BaTe2 [I4/mcm]
functional: r²SCAN with spin–orbit coupling
remark: The undoped crystal's own electrons and holes change the coefficient by 10 μV/K or more up to 10¹⁸ per cm³ at 600 K and up to 10¹⁹ at 900 K, and the second set's often at heavier doping and lower temperature too. Those values hang on the gap, and on giving electrons and holes the same relaxation time. r2SCAN usually makes a gap too narrow. HSE06 gives these bands a gap of 1.06 eV
undoped electrical conductivity over relaxation time along the a axis at 600 K: 0.014 ×10¹⁸ per Ω m s
undoped electrical conductivity over relaxation time along the a axis at 900 K: 0.26 ×10¹⁸ per Ω m s
intrinsic c-axis conductivity normalised by the relaxation time τ at 600 K: 0.0023 ×10¹⁸ per Ω m s
intrinsic c-axis conductivity normalised by the relaxation time τ at 900 K: 0.037 ×10¹⁸ per Ω m s